Calculated properties

Compound	Symmetry	Case	Method	Result
Cu3AlS4	I-42m	+0.75% uniaxial strain along [001]	PBEsol+DMFT	Sommerfeld coefficient γ 15.264 mJ/(mol K²)
RbGa7	R-3m	-	r2SCAN	E_above_hull 0.0 meV per atom; cohesive energy 2.73 eV atom⁻¹; electronic density of states at the Fermi level N(EF) 0.20 per eV per atom; bare electronic specific heat coefficient γ 3.76 mJ/(mol K²); crystallographic density Dx 5.30 g/cm3
ZrV4Ru5	P4/mmm	-	r2SCAN	E_above_hull 45 meV per atom; cohesive energy 5.95 eV atom⁻¹; electronic density of states at the Fermi level N(EF) 0.87 per eV per atom; bare electronic specific heat coefficient γ 20.6 mJ/(mol K²); crystallographic density Dx 9.34 g/cm3
CaY2Te4	P2/m	-	r2SCAN+rVV10	heat capacity at 50 K and constant volume 80.5 J/(mol K); heat capacity at 100 K and constant volume 136.5 J/(mol K); heat capacity at 200 K and constant volume 163.8 J/(mol K); heat capacity at 298 K and constant volume 169.4 J/(mol K); heat capacity at 600 K and constant volume 173.6 J/(mol K); heat capacity at 1000 K and constant volume 174.3 J/(mol K)
Fe5Co3	Im-3m	-	r2SCAN	heat capacity at 50 K and constant volume 17.6 J/(mol K); heat capacity at 100 K and constant volume 84.8 J/(mol K); heat capacity at 200 K and constant volume 156.8 J/(mol K); heat capacity at 298 K and constant volume 178.4 J/(mol K); heat capacity at 600 K and constant volume 194.4 J/(mol K); heat capacity at 1000 K and constant volume 197.6 J/(mol K)
MgAu8In2	Immm	-	r2SCAN	E_above_hull 13 meV per atom; cohesive energy 3.32 eV atom⁻¹; electronic density of states at the Fermi level N(EF) 0.31 per eV per atom; bare electronic specific heat coefficient γ 8.0 mJ/(mol K²); crystallographic density Dx 14.61 g/cm3; formation energy with SOC -0.247 eV atom⁻¹
Rh2Pt2Zn	C2/m	-	r2SCAN	E_above_hull 44 meV per atom; cohesive energy 4.97 eV atom⁻¹; electronic density of states at the Fermi level N(EF) 0.86 per eV per atom; bare electronic specific heat coefficient γ 10.15 mJ/(mol K²); crystallographic density Dx 15.39 g/cm3; formation energy with SOC -0.225 eV atom⁻¹
Be3MoN3	Cmcm	-	PBEsol+DMFT	Sommerfeld coefficient γ 7.420 mJ/(mol K²)
WNi	P4/mmm	-	PBEsol+DMFT	Sommerfeld coefficient γ 4.562 mJ/(mol K²)
Ti3Ni7	C2/m	-	r2SCAN	E_above_hull 47 meV per atom; cohesive energy 5.07 eV atom⁻¹; electronic density of states at the Fermi level N(EF) 0.55 per eV per atom; bare electronic specific heat coefficient γ 13.0 mJ/(mol K²); crystallographic density Dx 7.81 g/cm3
TiCrAs	P-62m	-	r2SCAN	E_above_hull 82 meV per atom; cohesive energy 4.31 eV atom⁻¹; electronic density of states at the Fermi level N(EF) 0.68 per eV per atom; bare electronic specific heat coefficient γ 4.83 mJ/(mol K²); crystallographic density Dx 6.48 g/cm3
Mn2ZnN	Cmcm	-	r2SCAN	E_above_hull 16 meV per atom; cohesive energy 3.57 eV atom⁻¹; electronic density of states at the Fermi level N(EF) 0.22 per eV per atom; bare electronic specific heat coefficient γ 2.08 mJ/(mol K²); crystallographic density Dx 6.67 g/cm3
TaVNi	Amm2	-	r2SCAN	E_above_hull 12 meV per atom; cohesive energy 5.98 eV atom⁻¹; electronic density of states at the Fermi level N(EF) 0.86 per eV per atom; bare electronic specific heat coefficient γ 6.06 mJ/(mol K²); crystallographic density Dx 11.71 g/cm3; formation energy with SOC -0.220 eV atom⁻¹
ScTi5Co6	Immm	-	r2SCAN	E_above_hull 12 meV per atom; cohesive energy 5.04 eV atom⁻¹; electronic density of states at the Fermi level N(EF) 0.50 per eV per atom; bare electronic specific heat coefficient γ 14.3 mJ/(mol K²); crystallographic density Dx 6.44 g/cm3
NbW3	Fm-3m	-	PBEsol+DMFT	Sommerfeld coefficient γ 4.160 mJ/(mol K²)
Ba5SrZn4	P4/mmm	-	r2SCAN	E_above_hull 36 meV per atom; cohesive energy 1.92 eV atom⁻¹; electronic density of states at the Fermi level N(EF) 0.79 per eV per atom; bare electronic specific heat coefficient γ 18.6 mJ/(mol K²); crystallographic density Dx 4.41 g/cm3